Computed values

Formula & Symmetry & Functional & AFQMC correction to the cohesive energy [eV per atom] \\
\hline
rock-salt CaS & - & AFQMC on cohesion (against r2SCAN) & -0.07 \\
ScBeAlC2 & P3m1 & AFQMC on cohesion (against r2SCAN) & -0.12 \\